Calculated properties

compound, space group, functional, result
trigonal TlFeNpO6, P-31c, r2SCAN, Fe-site μ_spin magnitude (incl. SOC) 3.82 Bohr magnetons; Np-site μ_spin magnitude (incl. SOC) 0.94 Bohr magnetons
tetragonal BiPuO4, I41/amd, r2SCAN, Pu-site μ_spin magnitude (incl. SOC) 3.03 Bohr magnetons; spin contribution to the total magnetic moment with SOC 2.87 μB per formula unit
orthorhombic V2RhIr, Amm2, r2SCAN, V-site μ_spin magnitude (incl. SOC) 0.36 Bohr magnetons
monoclinic Pu2Si2O7, C2/m, r2SCAN, Pu-site μ_spin magnitude (incl. SOC) 4.26 Bohr magnetons
tetragonal MgCoSn, P4/nmm, r2SCAN, Co-site μ_spin magnitude (incl. SOC) 1.20 Bohr magnetons
rhombohedral Mn2Am3Sb3O14, R-3m, r2SCAN+U, Am-site μ_spin magnitude (incl. SOC) 5.26 Bohr magnetons; spin contribution to the total magnetic moment with SOC 17.51 μB per formula unit
Pt2NiGe, I4/mcm, r2SCAN, Ni-site μ_spin magnitude (incl. SOC) 0.44 Bohr magnetons
tetragonal Ag2CoI4, I-42m, r2SCAN+U+rVV10, Co-site μ_spin magnitude (incl. SOC) 2.58 Bohr magnetons
Co2PdPt, Cmmm, r2SCAN, Co-site μ_spin magnitude (incl. SOC) 2.18 Bohr magnetons; Pd-site μ_spin magnitude (incl. SOC) 0.37 Bohr magnetons; Pt-site μ_spin magnitude (incl. SOC) 0.39 Bohr magnetons; spin contribution to the total magnetic moment with SOC 4.84 μB per formula unit
rhombohedral K4LiPa3Se8, R-3m, r2SCAN+rVV10, Pa-site μ_spin magnitude (incl. SOC) 1.02 Bohr magnetons; spin contribution to the total magnetic moment with SOC 3.76 μB per formula unit
monoclinic K2CePa2Se6, C2/m, r2SCAN+rVV10, Ce-site μ_spin magnitude (incl. SOC) 1.10 Bohr magnetons; Pa-site μ_spin magnitude (incl. SOC) 1.09 Bohr magnetons; spin contribution to the total magnetic moment with SOC 3.83 μB per formula unit
Gd2BiI2, P-3m1, r2SCAN+rVV10, Gd-site μ_spin magnitude (incl. SOC) 7.10 Bohr magnetons
TlPuBr5, C2/c, r2SCAN+rVV10, Pu-site μ_spin magnitude (incl. SOC) 3.81 Bohr magnetons; spin contribution to the total magnetic moment with SOC 3.86 μB per formula unit
Mn5Co6Sb, Immm, r2SCAN, Mn-site μ_spin magnitude (incl. SOC) 3.18 Bohr magnetons; spin contribution to the total magnetic moment with SOC 22.00 μB per formula unit
tetragonal Ba2MnTaO6, I4/mmm, r2SCAN+U, Mn-site μ_spin magnitude (incl. SOC) 3.34 Bohr magnetons
tetragonal RbKEu2Bi2, P4mm, r2SCAN+rVV10, Eu-site μ_spin magnitude (incl. SOC) 6.90 Bohr magnetons; spin contribution to the total magnetic moment with SOC 13.97 μB per formula unit
RbFeNpN3, P-1, r2SCAN, Fe-site μ_spin magnitude (incl. SOC) 2.75 Bohr magnetons; Np-site μ_spin magnitude (incl. SOC) 1.47 Bohr magnetons
Cs3LaCe2Te6, C2/m, r2SCAN+rVV10, Ce-site μ_spin magnitude (incl. SOC) 1.04 Bohr magnetons
cubic Ra2LuIrO6, Fm-3m, r2SCAN, Ir-site μ_spin magnitude (incl. SOC) 0.75 Bohr magnetons; spin contribution to the total magnetic moment with SOC 1.81 μB per formula unit
triclinic MnGa2Te3S, P1, r2SCAN+rVV10, Mn-site μ_spin magnitude (incl. SOC) 4.17 Bohr magnetons
tetragonal CmOAt, P4/nmm, r2SCAN+rVV10, size of the spin moment μS per curium atom with spin-orbit interaction included 6.18 Bohr magnetons
monoclinic Mn2TiTe6, C2/m, r2SCAN+rVV10, Mn-site μ_spin magnitude (incl. SOC) 3.61 Bohr magnetons; Ti-site μ_spin magnitude (incl. SOC) 0.20 Bohr magnetons; spin contribution to the total magnetic moment with SOC 6.48 μB per formula unit
trigonal NiRhIO6, P-31c, r2SCAN, Ni-site μ_spin magnitude (incl. SOC) 1.67 Bohr magnetons
tetragonal ScTa2Fe3, P4/mmm, r2SCAN, Fe-site μ_spin magnitude (incl. SOC) 1.37 Bohr magnetons